DFT results

Q: What does r2SCAN give for BaSrZr₂As₄O₁₆ (space group No. 12) (+2.4% shear strain between [010] and [001])?
A: The E(ε) − E(0) is 0.842 meV/atom and the tangential stress is 0.714 GPa.

Q: What does GFN1-xTB (tight binding) give for 8H-silicon carbide (space group No. 186) (+3% uniaxial strain along [0001])?
A: The E(ε) − E(0) is 12.79 meV/atom and the uniaxial stress σ (positive in tension) is 11.98 GPa.

Task: estimate the SevenNet-0 (machine-learned potential) result for Lu₂SSe₂ (space group No. 71) (-2% uniaxial strain along [001]).
Answer: E(ε) − E(0) 1.824 meV/atom and uniaxial stress σ (positive in tension) -1.078 GPa

Q: What does PBEsol give for MnFe₅CoNi (space group No. 71) (+3% biaxial strain in the (001) plane, other dimensions held) (remark: doubtful)?
A: The E(ε) − E(0) is 24.80 meV/atom.

Task: estimate the SevenNet-0 (machine-learned potential) result for CaPbHf2O6 (space group Imm2) (+2% biaxial strain in the (100) plane).
Answer: E(ε) − E(0) 9.999 meV/atom and ⟨σ∥⟩ (tension positive) 5.731 GPa

Q: What does SCAN+rVV10 give for HfSi₅N₈ (space group No. 82) (+1% biaxial strain in the (001) plane)?
A: The E(ε) − E(0) is 1.899 meV/atom and the ⟨σ∥⟩ (tension positive) is 3.104 GPa.

Task: estimate the MACE-MPA-0 (machine-learned potential) result for Sr₂Pt₆Si (space group No. 12) (+3% uniaxial strain along [100]).
Answer: E(ε) − E(0) 6.551 meV/atom and uniaxial stress σ (positive in tension) 3.608 GPa

Task: estimate the GAM result for GaAl₃P₄ (space group No. 25) (+1.5% biaxial strain in the (100) plane, other dimensions held).
Answer: E(ε) − E(0) 5.507 meV/atom and ⟨σ∥⟩ (tension positive) 2.915 GPa